In experiments on CoS2 (Pa-3), the formation enthalpy is -150.9 kJ/mol (cattierite, 298 K). At the r2SCAN meta-GGA level, cattierite (cobalt disulphide) shows an E_f of -0.5 eV per atom. According to r2SCAN shifted to the HSE06 gap, hexagonal Rb3Al2H9 (rubidium aluminum hydride) in P63/mmc has a long-wavelength index of refraction of 1.67, an optical dielectric constant of 2.80, a 589 nm refractive index of 1.70, a zero-frequency electronic birefringence Δn(0) of 0.035, a birefringence (λ = 589 nm) of 0.039 and a V-number of 30. At the r2SCAN+U level, orthorhombic TaMoO4 (tantalum molybdenum oxide) in Cmmm shows an elastic tensor component C44 of 54.9 GPa, an elastic tensor component C55 of 145 GPa and an elastic tensor component C66 of 24.3 GPa. According to HSE06 hybrid DFT, Mg3MnBr8 in R-3m has a largest magnitude of the magnetisation integrated over one Mn-centred atomic sphere of 4.56 μ_B.